{"compound": "Ca3 O5 S1", "space_group": "#44", "method": "DFT (r2SCAN)", "cell volume V [Å³]": 258.3, "number of formula units Z": 2, "volume per atom [Å³]": 14.35}
{"compound": "O5 Sn1 W1", "space_group": "#107", "method": "MACE-MPA-0 (machine-learned potential)", "volume of the unit cell [Å³]": 271.3, "number of formula units Z": 2, "volume per atom [Å³]": 19.38}
{"compound": "Al5 La6 Zn1", "space_group": "#65", "method": "DFT (r2SCAN)", "unit cell volume (Z = 2) [Å³]": 663.4}
{"compound": "cubic SrZrO3", "space_group": "#221", "method": "WC", "cell volume V [Å³]": 70.12, "number of formula units Z": 1}
{"compound": "LaCo2Al2", "space_group": "P4/nmm", "method": "DFT (r2SCAN)", "unit cell volume [Å³]": 169.4, "number of atoms in the cell": 10}
{"compound": "Mg2BeHgTe4", "space_group": "P-42m", "method": "hybrid DFT (HSE06)", "cell volume [Å³]": 247.0, "number of atoms in the cell": 8}
{"compound": "Co2 O7 P2", "space_group": "#14", "method": "DFT (PBEsol)", "remark": "not the ground state", "volume of the conventional unit cell (Z = 2) [Å³]": 234.7}
{"compound": "La1 Pd1 Pt1 Sc1 Zn4", "space_group": "#38", "method": "r²SCAN+rVV10", "volume of the conventional unit cell (16 atoms) [Å³]": 289.2}
{"compound": "Ca1 Pb1", "space_group": "#123", "method": "PET-OMAD-S (machine-learned potential)", "volume of the conventional unit cell (2 atoms) [Å³]": 57.32}
{"compound": "Mn2 Sc1 Si2", "space_group": "#139", "method": "hybrid DFT (HSE06)", "remark": "doubtful", "unit cell volume (Z = 2) [Å³]": 166.6}
{"compound": "Sr2TiSnO6", "space_group": "P4/m", "method": "DFT (PBEsol)", "unit cell volume [Å³]": 125.6, "number of atoms in the cell": 10}
{"compound": "Bi3 Fe1 Ni2 S8", "space_group": "#166", "method": "PET-OMat-S (machine-learned potential)", "unit cell volume (hexagonal axes, Z = 3) [Å³]": 893.0}